With rVV10, we obtain for C6F8O4 [P-1] (+3% strain along [100], no Poisson relaxation) an energy relative to the unstrained cell of 0.654 meV/atom and a uniaxial stress, positive in tension of 0.546 GPa. With HSE06, we obtain for Li(Ca) in ordered Sr0.5Ca1.5Ge [Pmc21] (at (0.5, 0.18, 0.67) on the 2b Wyckoff position) a transition level above valence band (0/-1) of 0.01 eV and a transition level below conduction band (0/-1) of 0.81 eV. With r2SCAN, we obtain for the LiN3Si2(110) surface [Pbcn] a surface energy of 1.82 J/m². With r2SCAN, we obtain for NbPd2 [Immm] a plasma frequency of 5.99 eV, a rms Fermi velocity of 6.08 ×10⁵ m/s, a resistivity times mean free path of 8.52 ×10⁻¹⁶ Ω m², a lowest plasma frequency of 4.47 eV, a highest plasma frequency of 7.07 eV and a resistivity times mean free path along best axis of 6.11 ×10⁻¹⁶ Ω m². Calculations on Cl8Co3Na2 [R-3m] with r²SCAN+U yield a mean Bader charge (Na) of 0.89 e, a mean Bader charge (Co) of 1.28 e and a mean Bader charge (Cl) of -0.70 e. Calculations on La4Y3Mg [P4/mmm] with r2SCAN yield an interband ε2 (3 eV) of 9.5 and an interband ε2 (5 eV) of 3.2. Calculations on FH2MgRb [P4/mmm] (uniaxial strain ∥ [110]: +1.5%) with PBEsol+D4 yield a lowest optical phonon at the zone centre (negative if imaginary) of 151.4 cm⁻¹, a mean electronic relative permittivity of 3.147 and a long-wavelength refractive index (mean over directions) of 1.774. Calculations on cubic SiGe (110)/chalcopyrite MgGeP2 (110) with r²SCAN+rVV10 with dielectric-dependent hybrid r²SCAN band edges (remark: not checked against measurements) yield a valence offset (film less substrate) of 1.32 eV. Calculations on B4CrTa [P6/mmm] with r2SCAN yield a unscreened plasma energy of free electrons of 3.70 eV, a least unscreened plasma energy over polarisations of 3.28 eV, a lowest plasmon of 23.96 eV, a plasmonic quality −ε1/ε2 at 633 nm of 0.22, a sunlight absorbed by an opaque piece of 40 % and a daylight through a 10 nm film of 23 %. With r²SCAN shifted to the HSE06 gap, we obtain for CuNaO4P [P21/c] a refractive index at long wavelengths of 1.71, an electronic permittivity of 2.94, a refractive index at 589 nm of 1.74, a birefringence at long wavelengths of 0.099, a birefringence at 589 nm of 0.119 and a Abbe number of 30. Calculations on AcBa2O6Sb [C2/m] with r2SCAN yield an electrons per atom (filled shells, Sb 5s) of 0.7, a band centre from the valence band top (filled shells, Sb 5s) of -6.74 eV, an electrons per atom (filled shells, Sb 5p) of 1.1, a band centre from the valence band top (filled shells, Sb 5p) of -3.65 eV, an electrons per atom (filled shells, O 2p) of 5.1 and a band centre from the valence band top (filled shells, O 2p) of -1.47 eV. Calculations on TiNbSb [I4mm] with AM05 yield a resistivity times mean free path, ρλ (in the basal plane) of 16.89 10⁻¹⁶ Ω m² and a resistivity times mean free path, ρλ (along c) of 12.44 10⁻¹⁶ Ω m².